DFT results

Q: What does HSE06 hybrid DFT give for PmMo3(BO3)4 (R32, no. 155) (remark: 4f levels left out)?
A: The calculated E_gap is 3.9 eV.

Task: estimate the HSEsol result for Pb2Nb2O3(SeO3)4 (C2/c).
Answer: calculated E_gap 3.9 eV
When Pb2Nb2O3(SeO3)4 (monoclinic) is measured, the band gap is 3.15 eV.

Q: What does HSE06 hybrid DFT give for strontium iron niobate (Sr2FeNbO6) (P4/mmm, no. 123)?
A: The calculated E_gap is 3.1 eV.
Experimentally, Sr2FeNbO6 (cubic double perovskite, Fm-3m) has a band gap of 2.06 eV.

Task: estimate the HSE06 hybrid DFT result for Cs3Mo2Br9 (cesium molybdenum bromide) (P63/mmc, no. 194).
Answer: calculated E_gap 3.3 eV

Task: estimate the M06-SX result for Sr3Sc2O6 (strontium scandium oxide) (I4/mmm, no. 139).
Answer: calculated E_gap 4.1 eV

Q: What does r²SCAN+rVV10 give for PbSnSSe (R3m) (+1.6% uniaxial strain along [1-100], other dimensions held) (remark: doubtful: the gap is so narrow that the bands may be crossed or inverted)?
A: The calculated E_gap is 0.1 eV.

Task: estimate the r2SCAN meta-GGA result for Na6GaP3 (sodium gallium phosphide) (P-1, no. 2).
Answer: calculated E_gap 1.6 eV

Task: estimate the HSE06 hybrid DFT result for Ca3RuO6 (calcium ruthenium oxide) (P21/c, no. 14).
Answer: calculated E_gap 0.9 eV

Task: estimate the vdW-DF3-opt1 result for a (110) film of Zr5NO2 (thickness: approx. 10 Å, indexing: ordered cell, substitution: Se for outermost O).
Answer: calculated E_gap 0.0 eV

Q: What does r2SCAN meta-GGA give for Th8Al4H11 (thorium aluminum hydride) (P-42m, no. 111)?
A: The calculated E_gap is 0.0 eV.

Task: estimate the HSE06 hybrid DFT result for ordered Cs0.5Rb0.5I (P4/mmm, no. 123).
Answer: calculated E_gap 4.8 eV

Q: What does HSE06 hybrid DFT give for HfRuGe (hafnium ruthenium germanide) (Pnma, no. 62) (biaxial ε_∥ = +0.5%, (100) plane)?
A: The calculated E_gap is 0.0 eV.

Task: estimate the r²SCAN0 result for BaDy2CuO5 (Pnma) (remark: 4f levels left out).
Answer: calculated E_gap 5.2 eV

Q: What does HISS give for TiCd2 (P4/nmm) (on the lattice of TiAg2)?
A: The calculated E_gap is 0.0 eV.

Task: estimate the HSE06 hybrid DFT result for Chevrel-phase CuMo3S4 (P-1, no. 2).
Answer: calculated E_gap 0.0 eV

Q: What does r²SCANh give for CdSiAs2 (Pna21)?
A: The calculated E_gap is 1.7 eV.
In experiments on CdSiAs2 (chalcopyrite, I-42d), the band gap is 1.55 eV.